Task: estimate the r2SCAN+U result for tetragonal RaEuFe2O5 in No. 139.
Answer: unsigned on-site spin magnetic moment (Eu, w/ SOC) 6.21 Bohr magnetons and net spin magnetisation including spin-orbit coupling 0.69 μB per formula unit

Q: What does r2SCAN+U give for the (001) surface plane of double perovskite Sr2MnMoO6 in No. 14 (terminated by O over 2 Sr and, on the other side, terminated by 2 O over MnMo)?
A: The average surface formation energy is 1.13 J m⁻², the height of occupied surface states above the valence-band maximum (VBM) is 0.38 eV and the average isotropic surface stress (positive = tensile) is 1.4 N/m.

Q: What does r2SCAN give for CrPdPt6 in P4/mmm?
A: The total magnetic moment per atom is 0.00 μB per atom.

Task: estimate the r2SCAN+rVV10 result for Pm-3m NbIr3(100) on Pm-3n Nb3Sn(100).
Answer: work of separation 5.16 J m⁻², minimum interfacial distance 2.65 Å and work function difference (NbIr3 minus Nb3Sn) 0.876 eV